DFT results

Ti2ON2 (Ibca); r2SCANh; formation energy -2.16 eV atom⁻¹
LiGaCl4, sheet; SevenNet-l3i5 (machine-learned potential) (remark: without LO-TO splitting); highest Γ-point phonon frequency 364 cm⁻¹
LuSiF7 (P21); r2SCAN; calculated density 5.18 g/cc; E$_{compound}$ − E$_{competing}$ phases 12 meV atom⁻¹; cohesive energy of the solid 5.53 eV atom⁻¹
Ba$_3$Ti$_2$GeO$_9$ (Cm); r2SCAN (remark: without LO-TO splitting); highest Γ-point phonon frequency 733 cm⁻¹
LiMn$_3$O$_4$ (C2/m); r2SCAN+U; total magnetic moment per atom 0.06 μB per atom
NaCl-type ZnSe; rSCAN (remark: doubtful); electronic density of states near the Fermi level (within about 0.2 eV) 0.184 states/eV per atom
Na$_2$CaHg (Pmmn); r2SCAN+rVV10, from the optical spectrum; intraband plasma energy ħω_p 4.04 eV
KNaO (Fddd); HSE06; formation energy -1.03 eV atom⁻¹
TiSnSe$_4$, two-dimensional structure, +3.2% biaxial strain in its plane; PBE; ΔE vs. the undeformed cell 18.45 meV atom⁻¹; average in-plane stress σ$_{2D}$ (+ tensile, − compressive) 1.938 N/m
ordered Ta$_{0.5}$Nb$_{0.5}$OI$_2$ (Cm); r2SCAN+rVV10; frequency of the lowest-lying optical mode -63 cm⁻¹; frequency of the highest optical mode at the Γ point (LO–TO splitting included) 715 cm⁻¹
zinc-blende BeSe (F$\bar{4}$3m); LDA; m$_e$* 0.34 m₀
HfMoSi (P3m1); r2SCAN; minimum optical phonon frequency ω$_{min}$ at the Γ point (imaginary modes negative) 125.0 cm⁻¹
YSnF$_7$ (P2$_1$/m); PBE; calculated density 4.02 g/cc; E$_{compound}$ − E$_{competing}$ phases -77 meV atom⁻¹; cohesive energy of the solid 4.93 eV atom⁻¹
TiHg (P4/mmm), no spin; r2SCAN; formation energy -0.05 eV atom⁻¹
AlB2-type HfB$_2$ (P6/mmm), -2.4% uniaxial strain along [0001], other dimensions held; PBEsol; phonon contribution to the basal-plane electrical resistivity at 300 K 4.105 μΩ·cm; c-axis electron-phonon resistivity at 300 K 5.222 μΩ·cm; electron-phonon coupling constant λ 0.118; electronic MFP λ$_e$ (T = 300 K) 52.70 nm [measured: unstrained HfB2 (P6/mmm): resistivity = 11 μΩ cm, resistivity = 10.6 μΩ cm (298 K, probably sintered sample)]
SiB$_2$O$_5$ (P$\bar{6}$); r2SCAN; volume 22.6 A^3/atom
CsPO$_3$ (Pnma); DD-r2SCANH with spin-orbit coupling; lowest direct band-to-band transition energy minus band gap in DD-r2SCANH 0.07 eV
InS, sheet, two layers, turned 180°, S over S; PBE+rVV10L; binding energy per unit area between the two layers 0.128 J/m²
BiSbS$_2$I$_2$ (Pmc2$_1$); r2SCAN+rVV10 (remark: without LO-TO splitting); highest Γ-point phonon frequency 317 cm⁻¹
CsSnAs (P6$_3$mc); LDA; minimum optical phonon frequency ω$_{min}$ at the Γ point (imaginary modes negative) 37.13 cm⁻¹
Na$_2$TiSb$_2$O$_8$ (C2/m); r2SCAN+rVV10; calculated density 4.59 g/cc; E$_{compound}$ − E$_{competing}$ phases 118 meV atom⁻¹; cohesive energy of the solid 4.81 eV atom⁻¹
ordered Cs$_{0.5}$Rb$_{0.5}$AuI$_3$ (I$\bar{4}$m2); HSEsol; formation energy -0.76 eV atom⁻¹
Li$_{14}$Ba$_2$Pt$_3$ (R$\bar{3}$m); r2SCAN; calculated density 4.21 g/cc; cohesive energy of the solid 2.55 eV atom⁻¹; electronic density of states at the Fermi level N(E$_F$) 0.40 per eV per atom
NaHF$_2$ (R$\bar{3}$m); PBEsol (remark: without LO-TO splitting); highest Γ-point phonon frequency 1846 cm⁻¹ [measured: highest zone-centre phonon = 1500 cm⁻¹ (A2u, HF2 asymmetric stretch, broad band, vibrational and neutron spectroscopy)]
Li2Cu2ThS4 (R-3m); r2SCAN; total magnetic moment per atom 0.00 μB per atom
Ba$_3$TaAs$_3$O (Pnma); r2SCAN+rVV10; calculated density 5.47 g/cc; E$_{compound}$ − E$_{competing}$ phases -65 meV atom⁻¹; cohesive energy of the solid 5.08 eV atom⁻¹
Cs$_2$Zn$_{10}$P$_3$Br$_{13}$ (Cm), temperature: 300; Boltzmann equation in r2SCAN+rVV10; directionally averaged lattice thermal conductivity κ$_L$ at 300 K from the r2SCAN phonon BTE 0.30 W m⁻¹ K⁻¹; minimum principal component of κ$_{ph}$(300 K) from the BTE at the r²SCAN level 0.27 W m⁻¹ K⁻¹; ratio of maximum to minimum directional lattice thermal conductivity at 300 K from the Boltzmann transport equation with the r2SCAN functional 1.21; r2SCAN+vdW average phonon linewidth-to-frequency ratio at 300 K 6.6 %; proportion of κ$_{lat}$ due to interband phonon tunnelling at 300 K (r2SCAN with vdW interactions) 57 %
InSnTeI (Pmn21); vdW-DF3-opt2; total magnetic moment per atom 0.00 μB per atom
CaZn$_2$P$_2$ (P$\bar{3}$m1); revPBE; theoretical band-gap energy 0.87 eV
ordered BeSe$_{0.5}$S$_{0.5}$ (P$\bar{4}$m2); r2SCAN+D4 (remark: doubtful: it includes the strain energy of another functional's geometry); energy relative to the composition-weighted average of BeSe and BeS in their F$\bar{4}$3m forms 15.76 meV atom⁻¹
rorisite (CaClF) (P4/nmm); r2SCAN+rVV10; formation energy -3.60 eV atom⁻¹
Y5IrTe4 (R-3m); r2SCAN+rVV10; total magnetic moment per atom 0.00 μB per atom